Computed values

trigonal Pt$_{5}$S$_{2}$Se$_{4}$Te$_{4}$ (P3m1) by r2SCAN-L → DOS within ~0.4 eV of E$_{F}$ 0.322 states/eV per atom
CaRuIrSi2 (I-4m2) by PBEsol → DOS within ~0.4 eV of E$_{F}$ 0.426 states/eV per atom